Compound  Space group  Case  Functional  Result
tetragonal YNpSb₂  P4/mmm  -  DFT-PBEsol  density of states within about 0.4 eV of the Fermi level 1.916 states/eV per atom; spin polarisation near the Fermi level 91.19 %; shear modulus (Hill average) 31.94 GPa; Young's modulus (Hill average) 82.59 GPa; largest spin moment on one atom 3.597 μB; energy of mixing from NpSb and YSb in the Fm-3m structure 6.522 meV/atom
trigonal Rh₂Te  P31m  neutral missing Te atom (site 1 of 2), supercell size: 27 atoms  DFT-HSE06  density of states within about 0.4 eV of the Fermi level 0.582 states/eV per atom
Pd9AuSn2  P4/mmm  neutral Pd vacancy (site 1 of 4), 24-atom cell  DFT (LDA)  density of states within about 0.4 eV of the Fermi level 0.769 states/eV per atom
hexagonal Sc₅Ge₃  P6₃/mcm  vanadium substitutional on Ge, site fraction 1/12  DFT (LDA)  density of states within about 0.4 eV of the Fermi level 0.854 states/eV per atom; spin polarisation near the Fermi level -5.94 %; net spin moment of the cell 2.614 μB; largest spin moment on one atom 1.702 μB
La3Ag3In  P-1  -  N12  density of states within about 0.4 eV of the Fermi level 1.321 states/eV per atom
FePt4Ni3  P4mm  neutral Ni vacancy (next to 2 Fe, 6 Ni and 4 Pt), 32-atom cell  vdW-DF2  density of states within about 0.4 eV of the Fermi level 1.195 states/eV per atom; spin polarisation near the Fermi level -37.05 %; net spin moment of the cell 24.28 μB; largest spin moment on one atom 3.091 μB
B2 VRu  Pm-3m  -  HSE03  density of states within about 0.4 eV of the Fermi level 1.254 states/eV per atom
rhombohedral V₃Cr₄  R-3  uniaxial [0001] strain of +0.5%  DFT-r2SCAN  density of states within about 0.4 eV of the Fermi level 0.872 states/eV per atom; energy relative to the unstrained cell 0.115 meV/atom; uniaxial stress, positive in tension 0.564 GPa